First-principles data

With r2SCAN, we obtain for CKO₅Pu (No. 194) a rms displacement along one axis at 298 K (K) of 0.140 Å, a rms displacement along one axis at 298 K (Pu) of 0.083 Å, a rms displacement along one axis at 298 K (C) of 0.100 Å and a rms displacement along one axis at 298 K (O) of 0.118 Å. Calculations on Ca₂P₃Pd (No. 14) with r2SCAN yield a states at the Fermi level of 0.36 per eV per atom. With r2SCAN, we obtain for B₂Ir₃Th (No. 191) a strongest Raman line of 513 cm-1. With r2SCAN+rVV10, we obtain for BaMn₂Se₃ (No. 63) an electrons per atom (filled shells, Ba 5p) of 6.0, a band centre from the valence band top (filled shells, Ba 5p) of -13.17 eV, an electrons per atom (filled shells, Mn 3d) of 5.4, a band centre from the valence band top (filled shells, Mn 3d) of -3.10 eV, an electrons per atom (filled shells, Se 4p) of 5.2 and a band centre from the valence band top (filled shells, Se 4p) of -2.77 eV. Calculations on YSc4Hf (Amm2) with r2SCAN yield a net moment of 0.32 μB per atom. Calculations on chlorine incorporated on the oxygen sublattice in Ba₃Lu₄O₉ (No. 146) (crystallographic site 9b, atomic coordinates (0.11, 0.76, 0.47)) with HSE06 (remark: further charges may be stable) yield a zero phonon line (hole capture at charge 0) of 4.34 eV, a relaxation energy (hole capture at charge 0) of 0.81 eV, a mean phonon energy (hole capture at charge 0) of 42 meV, a lower bound on the Huang Rhys factor (hole capture at charge 0) of 19.6, a classical barrier to nonradiative capture (hole capture at charge 0) of 3.82 eV and an emission peak if radiative (hole capture at charge 0) of 3.53 eV. Calculations on free holes in In₃S₆Sb (No. 11) with r2SCAN with spin–orbit coupling yield a Seebeck coefficient at 900 K (doping 1e+18 per cm³) of 750 μV/K, a Seebeck coefficient at 900 K (doping 1e+19 per cm³) of 552 μV/K, a Seebeck coefficient at 900 K (doping 1e+20 per cm³) of 354 μV/K and a Seebeck coefficient at 900 K (doping 1e+21 per cm³) of 166 μV/K. With r2SCAN+rVV10, we obtain for Ag₂InScSe₄ (No. 82) an isochoric specific heat at 298 K of 0.276 J/(g K).